First-principles data

We ran r2SCAN meta-GGA on Sn₅CdTe₆ (space group No. 12) and found that its volume of the conventional unit cell is 758.2 Å³ and its number of atoms in the cell is 24.
We ran r2SCAN+D4 on defect chalcopyrite cadmium gallium selenide and found that its volume of the conventional unit cell (Z = 2) is 358.8 Å³.